Computed values

Co2AuSi4 (R-3m), Ag substituting for Au, 1 in 4; r²SCAN; lattice constant a 3.690 Å; lattice constant c 24.73 Å; mean distance from the doped site to its 8 nearest neighbours 2.727 Å; change in volume per atom 0.819 %
BaZrSi3O9 (P-6c2), at 300 K; r²SCAN; cubic forces at classical thermal displacements percent of harmonic 14; four phonon percent of heat carrying phonons scattering 9; tunnelling percent of conductivity 15
ordered Mg0.25Hg0.25Zn0.5S (P-4m2, tetragonal); HSE; volume 22 Å³ per atom
SrPbBr4 (C2/m, monoclinic); r2SCAN+rVV10; hole density of states mass 2.4 m_e; effective density of valence states at 300 K 9.2e+19 per cm³; distance to the next valence band 0.58 eV
(1 0 0) HfPd2Si2 surface (I4/mmm, tetragonal), 3.9 Å film; HSE; work function 4.5 eV
CdBeZn2S4 (P3m1, trigonal), on the lattice of MgBeZn2S4; r²SCAN; lowest optical phonon at the zone centre (negative if imaginary) 40.29 cm⁻¹
ordered Hf0.5Ti0.5AuCuIn (I-4, tetragonal); BEEF-vdW; theoretical band gap 0.0 eV
Ca2Pt3Ga4Sn (P-4m2); r²SCAN; elastic constant (C11) 118 GPa; elastic constant (C12) 76.1 GPa; elastic constant (C13) 91.7 GPa; elastic constant (C33) 156 GPa; elastic constant (C44) 26.0 GPa; elastic constant (C66) 22.6 GPa
Ba2ScPd3Sb4 (P-4m2); r2SCAN+rVV10; energy of formation -1.0 eV per atom
SmCu2Sn2 (P4/nmm, tetragonal); r²SCAN; unscreened plasma energy of free electrons 4.70 eV; least unscreened plasma energy over polarisations 3.86 eV; lowest plasmon 13.44 eV; sunlight absorbed by an opaque piece 41 %; daylight through a 10 nm film 21 %; width of hyperbolic range 0.00 eV
TaNbO2N2 (C2/m); r²SCAN; highest phonon frequency 1025 cm-1; highest longitudinal phonon frequency at gamma 1025 cm-1; mean phonon frequency 384 cm-1; Debye temperature of the mean phonon frequency 737 K; widest phonon gap 0 cm-1; zero point energy 71.4 meV/atom
La4Y3ScTe8 (R-3m, rhombohedral); r2SCAN+rVV10; bulk modulus 64 GPa
EuB3O6 (C2/c, monoclinic); r²SCAN; site moments (Eu) 5.97 μB
palladium silicide (11-21) grown on zirconium disilicide (010); r2SCAN+rVV10; work of separation 2.90 J/m²; shortest distance across 2.42 Å; contact potential 0.937 eV
pseudowollastonite-type SrSiO3; vdW-DF2; energy of formation -3.3 eV per atom [experiment: formation enthalpy = -1633.9 kJ/mol (298 K)]
Co2Al9(001) grown on InGaAs2(100) [zincblende (110)]; r2SCAN+rVV10 (remark: this method failed a lab check: work of separation); work of separation 1.49 J/m²